At the r2SCAN+rVV10 level, C$_{10}$H$_8$BrNO$_2$ (space group P-1, no. 2) shows a size of the Br NMR quadrupolar coupling C$_Q$ of 531 MHz and a highest pure quadrupole resonance frequency of bromine of 266 MHz. According to r²SCAN, Mg$_2$NiPt (space group Cmmm, no. 65) has a size of the Ni NMR quadrupolar coupling C$_Q$ of 3.79 MHz and a highest pure quadrupole resonance frequency of nickel of 2.04 MHz. According to r²SCAN, Ba2Pt6GaAl (space group R-3m) has a size of the Ga NMR quadrupolar coupling C$_Q$ of 59.4 MHz, a highest pure quadrupole resonance frequency of gallium of 29.7 MHz, a principal EFG component V$_{zz}$ at the Al site of -4.61 ×10²¹ V/m², an asymmetry parameter of the electric field gradient at Al of 0.00, a size of the Al NMR quadrupolar coupling C$_Q$ of 16.3 MHz and a highest pure quadrupole resonance frequency of aluminum of 4.90 MHz. At the r²SCAN level, Ti$_3$Ir$_2$In$_3$ (space group P-62m, no. 189) shows a size of the In NMR quadrupolar coupling C$_Q$ of 152 MHz and a highest pure quadrupole resonance frequency of indium of 24.9 MHz. According to r2SCAN+rVV10, C13H14FNO7S (space group P21) has a size of the S NMR quadrupolar coupling C$_Q$ of 3.62 MHz, a highest pure quadrupole resonance frequency of sulfur of 1.86 MHz, a principal EFG component V$_{zz}$ at the F site of 27.5 ×10²¹ V/m² and an asymmetry parameter of the electric field gradient at F of 0.18. At the r2SCAN+rVV10 level, LiHCO3 (space group P-1) shows a size of the H NMR quadrupolar coupling C$_Q$ of 0.142 MHz, a highest pure quadrupole resonance frequency of hydrogen of 0.114 MHz, a principal EFG component V$_{zz}$ at the C site of 2.82 ×10²¹ V/m² and an asymmetry parameter of the electric field gradient at C of 0.73. At the r2SCAN+rVV10 level, RbCaBiBr6 (space group P312) shows a size of the Ca NMR quadrupolar coupling C$_Q$ of 0.067 MHz, a highest pure quadrupole resonance frequency of calcium of 0.014 MHz, a principal EFG component V$_{zz}$ at the Bi site of -0.80 ×10²¹ V/m², an asymmetry parameter of the electric field gradient at Bi of 0.00, a size of the Bi NMR quadrupolar coupling C$_Q$ of 8.17 MHz and a highest pure quadrupole resonance frequency of bismuth of 1.36 MHz. According to r2SCAN+U+rVV10, C2H18CoN2O12S2 (space group P-1) has a size of the Co NMR quadrupolar coupling C$_Q$ of 93.0 MHz, a highest pure quadrupole resonance frequency of cobalt of 18.3 MHz, a principal EFG component V$_{zz}$ at the C site of 3.46 ×10²¹ V/m², an asymmetry parameter of the electric field gradient at C of 0.37, a principal EFG component V$_{zz}$ at the S site of 1.10 ×10²¹ V/m² and an asymmetry parameter of the electric field gradient at S of 0.60. At the r²SCAN level, Ca$_5$MgGa$_2$ (space group I4/mcm, no. 140) shows a size of the Ga NMR quadrupolar coupling C$_Q$ of 17.4 MHz and a highest pure quadrupole resonance frequency of gallium of 9.32 MHz. At the r²SCAN level, HfNb$_2$Cr$_8$Al (space group R3m, no. 160) shows a size of the Al NMR quadrupolar coupling C$_Q$ of 0.680 MHz and a highest pure quadrupole resonance frequency of aluminum of 0.204 MHz. According to r²SCAN, ZrNiRhCu (space group Pmmm, no. 47) has a size of the Ni NMR quadrupolar coupling C$_Q$ of 14.2 MHz, a highest pure quadrupole resonance frequency of nickel of 8.03 MHz, a principal EFG component V$_{zz}$ at the Rh site of -11.3 ×10²¹ V/m², an asymmetry parameter of the electric field gradient at Rh of 0.06, a principal EFG component V$_{zz}$ at the Cu site of 2.70 ×10²¹ V/m² and an asymmetry parameter of the electric field gradient at Cu of 0.76. At the r²SCAN level, CaInGa$_6$ (space group Pmm2, no. 25) shows a size of the In NMR quadrupolar coupling C$_Q$ of 57.5 MHz and a highest pure quadrupole resonance frequency of indium of 9.30 MHz. At the r²SCAN level, Pd$_2$GaBi (space group Pmmn, no. 59) shows a size of the Ga NMR quadrupolar coupling C$_Q$ of 23.1 MHz, a highest pure quadrupole resonance frequency of gallium of 12.9 MHz, a principal EFG component V$_{zz}$ at the Bi site of -9.98 ×10²¹ V/m², an asymmetry parameter of the electric field gradient at Bi of 0.02, a size of the Bi NMR quadrupolar coupling C$_Q$ of 102 MHz and a highest pure quadrupole resonance frequency of bismuth of 17.0 MHz. At the r²SCAN level, Ca$_2$Cu$_4$Ga$_5$ (space group Immm, no. 71) shows a size of the Cu NMR quadrupolar coupling C$_Q$ of 10.5 MHz and a highest pure quadrupole resonance frequency of copper of 5.45 MHz. According to r²SCAN, EuTa$_2$O$_6$ (space group P4/mmm, no. 123) has a size of the Ta NMR quadrupolar coupling C$_Q$ of 106 MHz and a highest pure quadrupole resonance frequency of tantalum of 22.7 MHz. At the r²SCAN level, Ac$_2$O(CN$_2$)$_2$ (space group C2/c, no. 15) shows a size of the O NMR quadrupolar coupling C$_Q$ of 0.422 MHz and a highest pure quadrupole resonance frequency of oxygen of 0.118 MHz.